Pd3Cd2 (#139) | r2SCAN | lowest Γ-point phonon frequency excluding acoustic modes (imaginary reported as negative): 90.88 cm^-1
C15 Laves phase BaPd2 (Fd-3m), electrons | HSE06 with spin–orbit coupling | Seebeck coefficient (1e+18 cm⁻³ doping, 600 K): -41 μV/K | Seebeck coefficient (1e+19 cm⁻³ doping, 600 K): -41 μV/K | Seebeck coefficient (1e+20 cm⁻³ doping, 600 K): -44 μV/K | Seebeck coefficient (1e+21 cm⁻³ doping, 600 K): -54 μV/K